{"compound": "V₁₀Ge₃Si₃", "space_group": "No. 42", "method": "r2SCAN meta-GGA", "V 3d electron count per atom (filled states)": 4.0, "occupied V 3d band centre relative to EF [eV]": -1.81, "Ge 4s electron count per atom (filled states)": 1.3, "occupied Ge 4s band centre relative to EF [eV]": -9.80, "Ge 4p electron count per atom (filled states)": 3.1, "occupied Ge 4p band centre relative to EF [eV]": -4.06}
{"compound": "Ca2Zn3Sn", "space_group": "Fmmm", "method": "r2SCAN meta-GGA", "Zn 3d electron count per atom (filled states)": 10, "occupied Zn 3d band centre relative to EF [eV]": -7.33, "Sn 5s electron count per atom (filled states)": 1.7, "occupied Sn 5s band centre relative to EF [eV]": -7.43, "Sn 5p electron count per atom (filled states)": 4.2, "occupied Sn 5p band centre relative to EF [eV]": -2.14}
{"compound": "YScPdAu", "space_group": "No. 38", "method": "r2SCAN meta-GGA", "Au 5d electron count per atom (filled states)": 9.5, "occupied Au 5d band centre relative to EF [eV]": -5.48}
{"compound": "Cs3TlMn2Br8", "space_group": "P-3m1", "method": "r2SCAN+U+rVV10", "Cs 5p electron count per atom (filled states)": 6.0, "band center ε_5p − E_VBM of occupied Cs states [eV]": -7.40, "Tl 6s electron count per atom (filled states)": 1.9, "band center ε_6s − E_VBM of occupied Tl states [eV]": -3.43, "Tl 6p electron count per atom (filled states)": 0.9, "Mn 3d electron count per atom (filled states)": 5.2}
{"compound": "Mg₂FeCoGe₂", "space_group": "No. 72", "method": "r2SCAN meta-GGA", "Ge 4p electron count per atom (filled states)": 3.8, "occupied Ge 4p band centre relative to EF [eV]": -3.26}
{"compound": "Ac₄Cu₃GaO₁₂", "space_group": "No. 229", "method": "r2SCAN meta-GGA", "Ac 6d electron count per atom (filled states)": 1.0, "occupied Ac 6d band centre relative to EF [eV]": -2.95, "Ac 5f electron count per atom (filled states)": 0.4, "occupied Ac 5f band centre relative to EF [eV]": -2.69, "O 2p electron count per atom (filled states)": 4.8, "occupied O 2p band centre relative to EF [eV]": -2.57}
{"compound": "Ce₂RhSi₃", "space_group": "No. 191", "method": "r2SCAN meta-GGA", "Ce 5d electron count per atom (filled states)": 2.3, "occupied Ce 5d band centre relative to EF [eV]": -2.54, "Ce 4f electron count per atom (filled states)": 1.1, "occupied Ce 4f band centre relative to EF [eV]": -0.45, "Rh 4d electron count per atom (filled states)": 8.4, "occupied Rh 4d band centre relative to EF [eV]": -2.76}
{"compound": "Co₂Te₃Se", "space_group": "No. 12", "method": "r2SCAN+rVV10", "Se 4p electron count per atom (filled states)": 4.4, "occupied Se 4p band centre relative to EF [eV]": -3.48}
{"compound": "La₃Ru₄Ga₄", "space_group": "No. 217", "method": "r2SCAN meta-GGA", "La 5d electron count per atom (filled states)": 2.1, "occupied La 5d band centre relative to EF [eV]": -2.21, "La 4f electron count per atom (filled states)": 0.2, "occupied La 4f band centre relative to EF [eV]": -1.40, "Ru 4d electron count per atom (filled states)": 7.4, "occupied Ru 4d band centre relative to EF [eV]": -2.10}
{"compound": "FeNiRhZn", "space_group": "No. 216", "method": "r2SCAN meta-GGA", "Zn 3d electron count per atom (filled states)": 10, "occupied Zn 3d band centre relative to EF [eV]": -7.54}
{"compound": "ScHfNiRh", "space_group": "No. 216", "method": "r2SCAN meta-GGA", "Rh 4d electron count per atom (filled states)": 8.3, "occupied Rh 4d band centre relative to EF [eV]": -3.30}
{"compound": "CuInTi4Se8", "space_group": "R3m", "method": "r2SCAN meta-GGA", "Cu 3d electron count per atom (filled states)": 9.7, "band center ε_3d − E_VBM of occupied Cu states [eV]": -2.32, "In 5s electron count per atom (filled states)": 1.0, "band center ε_5s − E_VBM of occupied In states [eV]": -6.83, "In 5p electron count per atom (filled states)": 1.5, "Ti 3d electron count per atom (filled states)": 2.7}
{"compound": "TiTa4S8", "space_group": "P63/mmc", "method": "r2SCAN meta-GGA", "Ti 3d electron count per atom (filled states)": 2.7, "occupied Ti 3d band centre relative to EF [eV]": -2.82, "Ta 5d electron count per atom (filled states)": 4.0, "S 3p electron count per atom (filled states)": 4.5, "occupied S 3p band centre relative to EF [eV]": -4.15}
{"compound": "Sc4Au5Zn", "space_group": "P4/mmm", "method": "r2SCAN meta-GGA", "Sc 3d electron count per atom (filled states)": 1.9, "occupied Sc 3d band centre relative to EF [eV]": -2.57, "Au 5d electron count per atom (filled states)": 9.6, "occupied Au 5d band centre relative to EF [eV]": -5.23, "Zn 3d electron count per atom (filled states)": 10, "occupied Zn 3d band centre relative to EF [eV]": -7.82}
{"compound": "Pa₂PN₅", "space_group": "No. 15", "method": "r2SCAN meta-GGA", "N 2p electron count per atom (filled states)": 3.9, "band center ε_2p − E_VBM of occupied N states [eV]": -2.48}
{"compound": "Mg₃HfPt₂", "space_group": "No. 26", "method": "r2SCAN meta-GGA", "Hf 5d electron count per atom (filled states)": 3.1, "occupied Hf 5d band centre relative to EF [eV]": -2.78, "Pt 5d electron count per atom (filled states)": 9.3, "occupied Pt 5d band centre relative to EF [eV]": -3.76}
{"compound": "Fe₂CoSnC", "space_group": "No. 65", "method": "r2SCAN meta-GGA", "Sn 5p electron count per atom (filled states)": 3.0, "occupied Sn 5p band centre relative to EF [eV]": -4.39, "C 2p electron count per atom (filled states)": 3.5, "occupied C 2p band centre relative to EF [eV]": -5.46}
{"compound": "Ag₆Se₂S", "space_group": "No. 15", "method": "r2SCAN meta-GGA", "Ag 4d electron count per atom (filled states)": 9.8, "band center ε_4d − E_VBM of occupied Ag states [eV]": -4.07, "Se 4p electron count per atom (filled states)": 4.8, "band center ε_4p − E_VBM of occupied Se states [eV]": -3.07, "S 3p electron count per atom (filled states)": 4.9, "band center ε_3p − E_VBM of occupied S states [eV]": -3.21}
{"compound": "La6OsI10", "space_group": "P-1", "method": "r2SCAN+rVV10", "La 5d electron count per atom (filled states)": 2.0, "band center ε_5d − E_VBM of occupied La states [eV]": -2.92, "La 4f electron count per atom (filled states)": 0.2, "band center ε_4f − E_VBM of occupied La states [eV]": -2.55, "Os 5d electron count per atom (filled states)": 6.8, "band center ε_5d − E_VBM of occupied Os states [eV]": -2.16}
{"compound": "sodium monophosphide", "space_group": "No. 19", "method": "r2SCAN meta-GGA", "P 3p electron count per atom (filled states)": 3.9, "band center ε_3p − E_VBM of occupied P states [eV]": -3.00}
{"compound": "NaInUCl6", "space_group": "P-31c", "method": "r2SCAN+U", "Cl 3p electron count per atom (filled states)": 5.4, "band center ε_3p − E_VBM of occupied Cl states [eV]": -2.81}
{"compound": "MgAgInSn", "space_group": "Cm", "method": "r2SCAN meta-GGA", "Ag 4d electron count per atom (filled states)": 9.8, "occupied Ag 4d band centre relative to EF [eV]": -5.52, "In 5s electron count per atom (filled states)": 1.5, "occupied In 5s band centre relative to EF [eV]": -5.39, "In 5p electron count per atom (filled states)": 2.3, "occupied In 5p band centre relative to EF [eV]": -3.39}
{"compound": "Hf5Sn3O", "space_group": "P63/mcm", "method": "r2SCAN meta-GGA", "Hf 5d electron count per atom (filled states)": 3.1, "occupied Hf 5d band centre relative to EF [eV]": -2.55, "Sn 5s electron count per atom (filled states)": 1.2, "occupied Sn 5s band centre relative to EF [eV]": -8.59, "Sn 5p electron count per atom (filled states)": 3.0, "occupied Sn 5p band centre relative to EF [eV]": -3.42}
{"compound": "KSnBi", "space_group": "No. 186", "method": "r2SCAN+rVV10", "Bi 6s electron count per atom (filled states)": 1.7, "band center ε_6s − E_VBM of occupied Bi states [eV]": -11.05, "Bi 6p electron count per atom (filled states)": 3.5, "band center ε_6p − E_VBM of occupied Bi states [eV]": -2.49}